Simulation summary

* CaZn$_2$P$_2$ [#164]: r2SCAN first-order pressure coefficient of the electronic gap -13.7 meV/GPa, computed derivative of the band gap with respect to ln V 1.01 eV, computed V(∂E$_g$^dir/∂V) -2.32 eV, bulk modulus (K) 74.1 GPa